{"compound": "InAl2GaAs2Sb2", "space_group": "Pm", "method": "LDA", "volume of the conventional unit cell [Å³]": 212.0, "number of formula units Z": 1}
{"compound": "ZrPtS2Se2", "space_group": "No. 6", "method": "r2SCAN+D3(BJ)", "unit cell volume [Å³]": 130.8, "number of formula units Z": 1}
{"compound": "SrPdNi4", "space_group": "P-6m2", "method": "r2SCAN", "volume of the conventional unit cell [Å³]": 91.36, "number of formula units Z": 1}
{"compound": "BaZnAs2", "space_group": "No. 63", "method": "r2SCAN+rVV10", "volume of the unit cell (16 atoms) [Å³]": 385.3}
{"compound": "Ce2ThO6", "space_group": "No. 164", "method": "r2SCAN", "unit cell volume (Z = 1) [Å³]": 124.5}
{"compound": "NdMn2Si2", "space_group": "I4/mmm", "method": "PBEsol", "unit cell volume (10 atoms) [Å³]": 156.8, "volume per atom [Å³]": 15.68}
{"compound": "δ′-niobium nitride", "method": "SCAN", "volume of the conventional unit cell (4 atoms) [Å³]": 42.39}
{"compound": "BaNi2P2O8", "space_group": "No. 148", "method": "PBE+U", "cell volume V (hexagonal axes, Z = 3) [Å³]": 481.3}
{"compound": "Mn6Al5Si6", "space_group": "I4/mmm", "method": "r2SCAN+rVV10", "unit cell volume [Å³]": 400.2, "number of formula units Z": 2}
{"compound": "ordered Ga0.5Al0.5Sb", "space_group": "No. 156", "method": "PBEsol", "cell volume [Å³]": 115.0, "number of atoms in the cell": 4}
{"compound": "Zn2Al2S2Se3", "space_group": "No. 164", "method": "LDA", "conventional cell volume [Å³]": 181.5, "number of formula units Z": 1}
{"compound": "HfSiC2", "space_group": "P-4m2", "method": "PBE", "unit-cell volume (4 atoms) [Å³]": 53.23}